InPd4Mg2Sb (space group No. 166) was studied in r²SCAN, where its n(Sb 5s) per atom summed over filled states equals 1.6, its occupied Sb 5s band center relative to the Fermi level equals -10.32 eV, its n(Sb 5p) per atom summed over filled states equals 3.8 and its occupied Sb 5p band center relative to the Fermi level equals -4.25 eV.

Within r²SCAN, Ga2AlN3 (space group Imm2) (at 300 K) is found to have a 50% quantile of the κ_L-weighted phonon frequency distribution for a 100 nm grain size of 152 cm^-1 and a 90% quantile of the κ_L-weighted phonon frequency distribution for a 100 nm grain size of 289 cm^-1.

Within r2SCAN with HSE06 band edges, Sr vacancy in SrAg2SiS4 (space group I222) is found to have a (-1/0) thermodynamic transition level above the valence band edge of 0.04 eV, a (-1/0) thermodynamic transition level below the conduction band edge of 1.67 eV, a (-2/-1) thermodynamic transition level above the valence band edge of 0.16 eV and a (-2/-1) thermodynamic transition level below the conduction band edge of 1.55 eV.

the arsenopyrite-type FeAsTe(110) surface (8.2 Å thin film) was studied in r²SCAN, where its highest spin magnetic moment among all atomic sites equals 3.020 Bohr magnetons.